First-principles data

When the titanium osmium germanide TiOs2Ge (Fm-3m) is calculated with PET-MAD-S 1.6 (machine-learned potential), the frequency of the lowest Γ-point optical mode (negative values denote imaginary frequencies) is 181.9 cm⁻¹.

We ran DFT (r2SCAN) on the scandium indium gallium nitride ScInGa2N4 (P3m1) (at 4.5 GPa) and found that its frequency of the lowest Γ-point optical mode (negative values denote imaginary frequencies) is 75.59 cm⁻¹, its κ_l,avg (300 K) is 54.52 W/mK, its lattice contribution to the thermal conductivity normal to the c axis at 300 K is 67.51 W/mK, its lattice thermal conductivity parallel to c (300 K) is 28.55 W/mK and its κ_l,avg (300 K, no isotope scattering) is 57.04 W/mK.

We ran DFT (PBEsol) on ordered Cd0.2Zn0.8Se (R3m) ((0001) biaxial strain, ε = -1.5%) and found that its frequency of the lowest Γ-point optical mode (negative values denote imaginary frequencies) is 29.65 cm⁻¹.

When the tantalum oxide Ta6O (C2/m) (at 15 GPa) is calculated with MACE-MPA-0 (machine-learned potential), the frequency of the lowest Γ-point optical mode (negative values denote imaginary frequencies) is 93.54 cm⁻¹.

We ran DFT (r2SCAN) on intermetallic Pt5In (P-62m) (+1.6% biaxial strain parallel to (0001), zero out-of-plane strain) and found that its frequency of the lowest Γ-point optical mode (negative values denote imaginary frequencies) is 50.79 cm⁻¹.

When C2SiTi (R3m) ((0001) biaxial strain, ε = -1%) is calculated with DFT (r2SCAN), the frequency of the lowest Γ-point optical mode (negative values denote imaginary frequencies) is 66.15 cm⁻¹, the average ε_∞ is 12.15 and the mean long-wavelength refractive index is 3.486.

When intermetallic Ni2CuSn (I4/mmm) ((001) biaxial strain, ε = +1%) is calculated with hybrid DFT (HSE06) (remark: doubtful: it relaxed to a cell whose proportions differ from the given one's by over 8%), the frequency of the lowest Γ-point optical mode (negative values denote imaginary frequencies) is 155.9 cm⁻¹.

We ran DFT (PBEsol) on ordered Na0.8K0.2H (R-3m) and found that its frequency of the lowest Γ-point optical mode (negative values denote imaginary frequencies) is 67.57 cm⁻¹, its average ε_∞ is 3.200, its mean long-wavelength refractive index is 1.789 and its double refraction (n_e − n_o) is -0.003.

We ran PET-OMat-S (machine-learned potential) on the zinc silver vanadium oxide ZnAgVO4 (I-4) and found that its frequency of the lowest Γ-point optical mode (negative values denote imaginary frequencies) is 43.68 cm⁻¹.

We ran rVV10 on tin ditelluride (R-3m) and found that its frequency of the lowest Γ-point optical mode (negative values denote imaginary frequencies) is 60.26 cm⁻¹.

When titanite-type CaGe2O5 (C2/c) ((001) biaxial strain, ε = -2%) is calculated with DFT (r2SCAN), the frequency of the lowest Γ-point optical mode (negative values denote imaginary frequencies) is 74.85 cm⁻¹, the average ε_∞ is 3.532 and the mean long-wavelength refractive index is 1.879.

When intermetallic MgYAu2Hg2 (P-3m1) (using the MgYAu2Zn2 cell parameters) is calculated with DFT (PBEsol), the frequency of the lowest Γ-point optical mode (negative values denote imaginary frequencies) is 40.44 cm⁻¹.

When alpha-tungstic oxide (P4/nmm) (+3% [001]/[110] shear strain) is calculated with DFT (PBEsol), the frequency of the lowest Γ-point optical mode (negative values denote imaginary frequencies) is -170.7 cm⁻¹.

We ran PET-OMAD-S+D3(BJ) (machine-learned potential) on Ag2GaInSe2Te2 (C2) ((001) biaxial strain, ε = +2%) and found that its frequency of the lowest Γ-point optical mode (negative values denote imaginary frequencies) is 17.39 cm⁻¹.

We ran DFT (r2SCAN) on the strontium bismuth hydride Sr2BiH2 (I4/mmm) and found that its frequency of the lowest Γ-point optical mode (negative values denote imaginary frequencies) is 76.59 cm⁻¹.

We ran r²SCAN+D3(BJ) on MoSTe (Cm) (uniaxial strain ∥ [010]: +3%) and found that its frequency of the lowest Γ-point optical mode (negative values denote imaginary frequencies) is 81.64 cm⁻¹.

When the titanium molybdenum tantalum silicide TiMo2TaSi4 (Pmm2) (uniaxial strain ∥ [010]: -3%) is calculated with DFT (r2SCAN), the frequency of the lowest Γ-point optical mode (negative values denote imaginary frequencies) is -37.74 cm⁻¹.

When AsB4N2P (P3m1) (+1.5% [11-20]/[0001] shear strain) is calculated with hybrid DFT (HSE06), the frequency of the lowest Γ-point optical mode (negative values denote imaginary frequencies) is 135.5 cm⁻¹.

We ran MACE-MPA-0 (machine-learned potential) on ordered MgS0.2Se0.8 (I4/mmm) and found that its frequency of the lowest Γ-point optical mode (negative values denote imaginary frequencies) is 65.42 cm⁻¹.

When the zirconium iron silicide ZrFe2Si2 (I4/mmm) (using the GdFe2Si2 cell parameters) is calculated with DFT (PBEsol), the frequency of the lowest Γ-point optical mode (negative values denote imaginary frequencies) is 124.4 cm⁻¹.

When the titanium tantalum gallium carbide TiTaGaC (P-3m1) ((0001) biaxial strain, ε = +1.5%) is calculated with DFT (r2SCAN), the frequency of the lowest Γ-point optical mode (negative values denote imaginary frequencies) is 77.99 cm⁻¹.

When Y3AsTe2 (P-3m1) (+0.75% biaxial strain in the (0001) plane) is calculated with DFT (r2SCAN), the frequency of the lowest Γ-point optical mode (negative values denote imaginary frequencies) is 81.04 cm⁻¹.

We ran Stillinger-Weber (force field) on Hg6S3Se2Te (P31m) and found that its frequency of the lowest Γ-point optical mode (negative values denote imaginary frequencies) is 48.11 cm⁻¹.

When the potassium silver zirconium selenide KAg3ZrSe4 (P-43m) is calculated with DFT (PBEsol), the frequency of the lowest Γ-point optical mode (negative values denote imaginary frequencies) is 41.66 cm⁻¹, the average ε_∞ is 5.580, the mean long-wavelength refractive index is 2.362 and the double refraction (n_e − n_o) is 0.000.